β-AlGaO3/β-Al0.5Ga1.5O3 heterostructure, strained to β-Al1.5In0.25Ga0.25O3 (010)
functional: a dielectric-dependent hybrid+SOC
CBM of β-Al0.5Ga1.5O3 relative to β-AlGaO3: -0.636 eV
computed Eg(β-AlGaO3): 6.339 eV
computed Eg(β-Al0.5Ga1.5O3): 5.617 eV

Al0.1875Ga0.8125N/Al0.75Ga0.25N heterostructure, strained to AlN (0001)
functional: HSE06+SOC
CBM of Al0.75Ga0.25N relative to Al0.1875Ga0.8125N: 0.732 eV
computed Eg(Al0.1875Ga0.8125N): 3.69 eV
computed Eg(Al0.75Ga0.25N): 5.04 eV

Al0.125Ga0.875As/In0.5Ga0.5P heterostructure, strained to GaAs (001)
functional: HSE06+SOC
CBM of In0.5Ga0.5P relative to Al0.125Ga0.875As: 0.103 eV
VBM of Al0.125Ga0.875As relative to In0.5Ga0.5P: 0.398 eV
computed Eg(Al0.125Ga0.875As): 1.439 eV
computed Eg(In0.5Ga0.5P): 1.940 eV

In0.25Al0.6875Ga0.0625Sb/In0.625Ga0.375As0.4375Sb0.5625 heterostructure, strained to GaSb (001)
functional: HSE06+SOC
CBM of In0.625Ga0.375As0.4375Sb0.5625 relative to In0.25Al0.6875Ga0.0625Sb: -1.052 eV
VBM of In0.25Al0.6875Ga0.0625Sb relative to In0.625Ga0.375As0.4375Sb0.5625: -0.033 eV
computed Eg(In0.25Al0.6875Ga0.0625Sb): 1.232 eV
computed Eg(In0.625Ga0.375As0.4375Sb0.5625): 0.147 eV

Al0.5625Ga0.4375As0.8125Sb0.1875/Al0.1875Ga0.8125As on GaAs(001)
functional: HSE06+SOC
CBM of Al0.1875Ga0.8125As relative to Al0.5625Ga0.4375As0.8125Sb0.1875: -0.129 eV
VBM of Al0.5625Ga0.4375As0.8125Sb0.1875 relative to Al0.1875Ga0.8125As: 0.102 eV
computed Eg(Al0.5625Ga0.4375As0.8125Sb0.1875): 1.56 eV
computed Eg(Al0.1875Ga0.8125As): 1.53 eV

Si0.78125Ge0.21875/Ge on Si0.78125Ge0.21875(001)
functional: HSE06+SOC
CBM of Ge relative to Si0.78125Ge0.21875: 0.353 eV
VBM of Si0.78125Ge0.21875 relative to Ge: -0.820 eV
computed Eg(Si0.78125Ge0.21875): 1.04 eV
computed Eg(Ge): 0.570 eV

In0.5625Al0.3125Ga0.125As/In0.375Ga0.625As0.8125Sb0.1875 heterostructure, strained to InP (001)
functional: HSE06+SOC
CBM of In0.375Ga0.625As0.8125Sb0.1875 relative to In0.5625Al0.3125Ga0.125As: -0.207 eV
VBM of In0.5625Al0.3125Ga0.125As relative to In0.375Ga0.625As0.8125Sb0.1875: -0.357 eV
computed Eg(In0.5625Al0.3125Ga0.125As): 1.069 eV
computed Eg(In0.375Ga0.625As0.8125Sb0.1875): 0.505 eV

AlAs0.25Sb0.75/GaSb on GaSb(001)
functional: HSE06+SOC
CBM of GaSb relative to AlAs0.25Sb0.75: -0.249 eV
VBM of AlAs0.25Sb0.75 relative to GaSb: -0.542 eV
computed Eg(AlAs0.25Sb0.75): 1.38 eV
computed Eg(GaSb): 0.589 eV